Simulation summary

Task: estimate the AFQMC result for Rb3HCl2 in #164.
Answer: cohesive energy 2.791 eV per atom

Q: What does r2SCAN shifted to the HSE06 gap give for BaP2TeS8 in #148?
A: The calculated absorption onset relative to the band gap is 0.08 eV, the photon energy at which the direct absorption coefficient reaches 10 μm⁻¹ is 2.00 eV, the α_dir(589 nm) is 22 per μm and the ideal solar cell efficiency for a 0.5 μm thick absorber with direct absorption only is 22.2 %.

Q: What does r2SCAN give for Cr2CAs in #166 (remark: metallic, and in good metals electrons carry most of the heat)?
A: The B/G is 1.85, the v_l is 6.62 km/s, the shear wave velocity is 3.71 km/s, the Debye velocity is 4.13 km/s, the Θ_D is 536 K and the minimum lattice thermal conductivity is 1.5 W m⁻¹ K⁻¹.

Task: estimate the r2SCAN result for Zr2NbGe6 (zirconium niobium germanide) in #21.
Answer: intraband plasma frequency 4.31 eV, rms band velocity at the Fermi level 6.59 ×10⁵ m/s, interconnect figure of merit ρλ 18.3 ×10⁻¹⁶ Ω m², plasma frequency along the direction where it is lowest 4.08 eV, maximum plasma frequency 4.44 eV and ρ × λ (best axis) 16.8 ×10⁻¹⁶ Ω m²

Task: estimate the r2SCAN+U result for Bi2MnGaO6 (bismuth manganese gallium oxide) in #1.
Answer: volume per atom 12.4 A^3/atom

Task: estimate the r2SCAN+D3(BJ) result for C6N6S3 in #4.
Answer: CBM effective mass 1.51 mₑ

Task: estimate the vdW-DF2 result for YScPtPd in F-43m.
Answer: lowest q = 0 optical phonon frequency ν_opt (minus sign if imaginary) 59.21 1/cm

Q: What does r2SCAN+U give for IrCoAsO6 in #163 (absolute temperature 600 K)?
A: The Λ_median of heat-carrying phonons is 21 nm, the median phonon group velocity (heat-carrying modes) is 3.1 km/s and the τ_median of heat-conducting phonons is 6.4 ps.

Q: What does r2SCAN+rVV10 give for TlSrVS4 (thallium strontium vanadium sulfide) in #11?
A: The conduction-band density-of-states effective mass is 1.7 mₑ, the conduction band effective density of states N_c at room temperature is 5.8e+19 cm⁻³, the splitting between the lowest and second-lowest conduction bands is 0.14 eV, the effective hole mass is 1.2 mₑ, the m*_DOS,h is 2.9 mₑ and the effective valence band density of states (300 K) is 1.2e+20 cm⁻³.

Task: estimate the WC result for Al2STe2 in #44.
Answer: reciprocal of the direction-averaged inverse hole effective mass 0.588 mₑ

Q: What does r2SCAN give for intermetallic YPd14Sn in #123?
A: The Fermi-level DOS projected onto Y 4d orbitals (per eV per Y atom) is 0.18, the Fermi-level DOS projected onto Pd 4d orbitals (per eV per Pd atom) is 0.95, the Fermi-level DOS projected onto Sn 5s orbitals (per eV per Sn atom) is 0.11 and the Fermi-level DOS projected onto Sn 5p orbitals (per eV per Sn atom) is 0.40.

Task: estimate the r2SCAN result for a TiB2 contact to ZnO(0001).
Answer: interface energy E_int 0.12 J m-2

Q: What does r2SCAN+rVV10 give for Ca5In2As6 (calcium indium arsenide) in #55?
A: The number of electrons in occupied 5s states per In atom is 1.1, the centroid of the occupied In 5s PDOS (E_VBM = 0) is -6.58 eV, the number of electrons in occupied 5p states per In atom is 2.0, the number of electrons in occupied 4s states per As atom is 1.7, the centroid of the occupied As 4s PDOS (E_VBM = 0) is -10.43 eV and the number of electrons in occupied 4p states per As atom is 4.3.

Task: estimate the r2SCAN+rVV10 result for BaAuS6 (barium gold sulfide) in #2.
Answer: E_exfol 29.1 meV Å⁻², energy of exfoliation 124 meV atom⁻¹ and single-layer ionization energy (IE) 5.60 eV

Q: What does r2SCAN give for intermetallic Ba2MgZn2 in #15?
A: The imaginary part of the dielectric constant due to interband transitions at 3 eV is 6.7 and the imaginary part of the dielectric constant due to interband transitions at 5 eV is 3.3.

Task: estimate the r2SCAN+rVV10 result for amorphous 32.9La2O3-57.1HfO2-10Sc2O3 (mol%) (remark: a learned potential made the glass).
Answer: harmonic heat capacity at 100 K 0.147 J/(g K), harmonic heat capacity at 150 K 0.214 J/(g K), harmonic heat capacity at 200 K 0.262 J/(g K), harmonic heat capacity at 250 K 0.297 J/(g K), harmonic heat capacity at room temperature 0.321 J/(g K) and harmonic heat capacity at 400 K 0.350 J/(g K)

Task: estimate the r2SCAN+U result for HfV3O9 (hafnium vanadium oxide) in #9.
Answer: bulk modulus B_0 37 GPa

Task: estimate the r2SCAN result for intermetallic Pd2Cu7Sn3 in #156.
Answer: mean density of states in a window of roughly ±0.4 eV centred on E_F 0.250 states/eV per atom

Q: What does r2SCAN+rVV10 give for SrSn2P2 in P-3m1?
A: The NN Sn–P separation is 2.70 angstrom and the NN Sr–P separation is 3.05 angstrom.

Task: estimate the r2SCAN result for TiSnF6 (titanium tin fluoride) in #225 (remark: has imaginary modes).
Answer: minimum phonon frequency (negative if imaginary) -102 1/cm, frequency of the highest phonon mode 667 1/cm and ω_LO,max at Γ 662 1/cm

Q: What does LDA give for the (11-20) facet of CdBeSSe in #156 (thickness t = 17.1 Å)?
A: The valence band maximum below the vacuum level is 5.28 eV.

Q: What does r2SCAN+rVV10 give for HfZrSe4 (hafnium zirconium selenide) in #26?
A: The calculated density is 6.29 g/cm³, the energy relative to competing phases is 6 meV atom⁻¹ and the cohesive energy is 5.46 eV per atom.

Task: estimate the r2SCAN result for Ba2LiAuAs2 (barium lithium gold arsenide) in #187 ((10-10) biaxial strain, ε = +1%).
Answer: mean density of states in a window of roughly ±0.2 eV centred on E_F 0.023 states/eV per atom, strain energy per atom 1.589 meV atom⁻¹ and average in-plane stress (tensile positive) 0.923 GPa

Task: estimate the r2SCAN+rVV10 with HSE06 band edges result for Sr on Ag's site in AgCd2AlTe4 in I-42m (in the growth that favours it most).
Answer: energy of formation for net charge +1 with the electron chemical potential at the VBM 0.57 eV, energy of formation for net charge 0 with the electron chemical potential at the VBM 2.38 eV and energy of formation for net charge -1 with the electron chemical potential at the VBM 4.64 eV

Q: What does BLYP give for Hf2ZrN (hafnium zirconium nitride) in #65?
A: The mean density of states in a window of roughly ±0.4 eV centred on E_F is 0.562 states/eV per atom.

Q: What does r2SCAN+rVV10 give for a rhombohedral Al2O3(0001)/hexagonal CdS(0001)A junction?
A: The ideal work of separation (W_sep) is 1.20 J m-2, the d_min (film–substrate) is 2.32 angstrom and the interface dipole barrier is 0.155 eV.

Q: What does MACE-MPA-0 (machine-learned potential) give for intermetallic ZrAgSn in #186?
A: The enthalpy of formation is -0.28 eV per atom.

Task: estimate the r2SCAN result for a Br-on-N substitution (BrN) (site 2 of 2) in anti-bixbyite magnesium nitride (substituted fraction x = 1/16) (remark: doubtful).
Answer: ΔE_sub 4.40 eV

Q: What does r2SCAN give for LaIrAl2 in Cmcm?
A: The elastic constant C44 is 44.3 GPa, the elastic constant C55 is 77.6 GPa and the elastic constant C66 is 16.3 GPa.

Q: What does r2SCAN give for Ga5P2As2Sb in #5?
A: The CBM effective mass is 0.07 mₑ.

Q: What does r2SCAN give for a dilute Y solute in FeB-type HfSi in Pnma (remark: it replaces Hf; with a chemical potential of -1.71 eV for the replaced atom)?
A: The impurity solution energy relative to its pure element is -1.20 eV.

Q: What does r2SCAN+U give for Ca2TiWO6 (calcium titanium tungsten oxide) in #14?
A: The shear elastic modulus is 87 GPa and the modulus of elasticity in tension is 226 GPa.